First-principles data

Q: What does WC give for cubic MgTiIrGa (space group F4̄3m)?
A: The volume of the unit cell (Z = 4) is 237.3 Å³.

Task: estimate the MACE-MPA-0 (machine-learned potential) result for triclinic Cr₅WOs₂S₈ (space group P1).
Answer: unit cell volume 230.3 Å³ and number of formula units Z 1

Task: estimate the r2SCAN result for La6Ru2Au (space group C2/m).
Answer: unit-cell volume 507.1 Å³, number of formula units Z 2 and volume per atom 28.17 Å³

Q: What does r2SCAN give for cubic PuSi (space group Pm3̄m)?
A: The unit cell volume is 41.69 Å³ and the number of atoms in the cell is 2.

Task: estimate the r2SCAN result for trigonal NaMnTeO₆ (space group P3̄1c).
Answer: unit cell volume (Z = 2) 225.0 Å³

Task: estimate the PET-MAD-S 1.6 (machine-learned potential) result for LiPoO2Br (space group P21/m).
Answer: unit cell volume (10 atoms) 187.1 Å³

Task: estimate the r2SCAN result for tetragonal Pt₅AlP (space group P4/mmm).
Answer: unit cell volume 104.8 Å³ and number of atoms in the cell 7

Task: estimate the r2SCAN result for monoclinic Ag₂Ga₂SeS₃ (space group C2).
Answer: volume of the unit cell 357.0 Å³ and number of formula units Z 2

Task: estimate the r2SCAN+D4 result for rhombohedral Sc₂ZrC₂Bi₂ (space group R3̄m).
Answer: unit-cell volume (hexagonal axes, Z = 3) 417.7 Å³ and volume per atom 19.89 Å³

Task: estimate the HSE12 result for cubic Zr₆PdIn (space group Pm3̄).
Answer: conventional cell volume 171.3 Å³ and number of atoms in the cell 8

Q: What does r2SCAN give for triclinic CuTa₂O₆ (space group P1̄) (remark: not the ground state)?
A: The volume of the unit cell (9 atoms) is 111.8 Å³.

Q: What does PET-OMat-S (machine-learned potential) give for hexagonal Ag₄In (space group P6̄m2)?
A: The unit cell volume (10 atoms) is 191.7 Å³.

Task: estimate the r2SCAN result for triclinic Ca₄Hf₃GeO₁₂ (space group P1̄).
Answer: cell volume V (20 atoms) 242.6 Å³

Q: What does r2SCANh give for tetragonal Ga₂Al₂Sb₃As (space group P4̄m2)?
A: The unit cell volume is 217.6 Å³, the number of formula units Z is 1 and the volume per atom is 27.20 Å³.

Q: What does r2SCAN+rVV10 give for monoclinic K₁₆TiSi₇Se₈S₁₆ (space group Cm)?
A: The unit cell volume (96 atoms) is 2693 Å³.

Task: estimate the r2SCAN result for hexagonal Y₃FeAl₃Ge₂ (space group P6̄2m).
Answer: unit cell volume 175.5 Å³ and number of atoms in the cell 9

Q: What does WC give for rhombohedral Cd₄HgSeTe₄ (space group R3m)?
A: The cell volume V (hexagonal axes) is 978.8 Å³ and the number of formula units Z is 3.

Task: estimate the HSE06 result for RbCa2O6At (space group R-3).
Answer: unit cell volume (hexagonal axes) 502.4 Å³ and number of formula units Z 3

Task: estimate the HSE06 result for Cd3SSe2 (space group Cc).
Answer: unit-cell volume 666.5 Å³ and number of formula units Z 4

Task: estimate the PBE result for Mn5Pd15B (space group P4mm).
Answer: volume of the unit cell (21 atoms) 313.9 Å³ and volume per atom 14.95 Å³

Q: What does PBEsol give for triclinic Ga₆N₂P₂BiSb (space group P1)?
A: The unit cell volume is 230.8 Å³ and the number of atoms in the cell is 12.

Task: estimate the r2SCAN result for hexagonal In₂AlAs₃ (space group P6₃mc).
Answer: unit-cell volume 318.3 Å³, number of atoms in the cell 12 and volume per atom 26.53 Å³

Q: What does EAM (force field) give for monoclinic TaMo₅ (space group P2/m)?
A: The unit cell volume is 95.57 Å³ and the number of atoms in the cell is 6.

Q: What does PBEsol give for tetragonal SrCaGaSbO₆ (space group I4̄)?
A: The unit-cell volume is 236.7 Å³, the number of atoms in the cell is 20 and the volume per atom is 11.84 Å³.

Q: What does r2SCAN give for orthorhombic Hf₃CP (space group Cmcm)?
A: The volume of the unit cell (Z = 4) is 317.6 Å³ and the volume per atom is 15.88 Å³.

Q: What does r2SCAN give for hexagonal Au₅In (space group P6̄2m)?
A: The conventional cell volume is 108.5 Å³ and the number of formula units Z is 1.

Task: estimate the MACE-MPA-0 (machine-learned potential) result for monoclinic IrPt₂NiSi₄ (space group Pm).
Answer: cell volume 114.8 Å³ and number of formula units Z 1

Task: estimate the r2SCAN result for tetragonal TiW₄SiB₂ (space group I4/mcm).
Answer: cell volume 399.0 Å³ and number of atoms in the cell 32

Task: estimate the LDA result for orthorhombic Pt₃Rh (space group Cmmm).
Answer: cell volume 114.9 Å³ and number of formula units Z 2

Q: What does MACE-MPA-0 (machine-learned potential) give for rhombohedral PbSn₄S₅ (space group R3̄m)?
A: The unit cell volume (hexagonal axes) is 766.0 Å³ and the number of atoms in the cell is 30.

Task: estimate the r2SCAN result for orthorhombic NbNiPt (space group Imm2).
Answer: volume of the unit cell (6 atoms) 86.52 Å³ and volume per atom 14.42 Å³

Task: estimate the PBE result for orthorhombic MgSiN₂ (space group Pna2₁).
Answer: unit cell volume 173.3 Å³ and number of atoms in the cell 16